Computed values

Compound; Space group; Method; Remark; Result
HfV2O4; I41/amd; HSE06; -; net magnetic moment 0.00 μB per formula unit
Tl3Cd2MnCl9; P-3m1; r2SCAN+U+rVV10; -; net magnetic moment 0.00 μB per formula unit
triclinic NHCl4; P-1, No. 2; r2SCAN+rVV10; -; net magnetic moment 0.00 μB per formula unit
PdRhO2; R-3m; r2SCAN; -; net moment per formula unit 0.00 μB
La5RhGa2; I4/mcm; r2SCAN+rVV10; -; net moment per formula unit 0.00 μB
orthorhombic Sc3BBi; Cmmm, No. 65; r2SCAN; -; total spin moment 0.58 μB/formula unit
rhombohedral calcium ruthenium carbide Ca2RuC6; R-3m, No. 166; HSE06; -; magnetic moment 0.00 μB/formula unit
rhombohedral intermetallic Cu2Co3Ni3; R-3m, No. 166; PBE; another spin order may be lower; net magnetic moment 6.90 μB per formula unit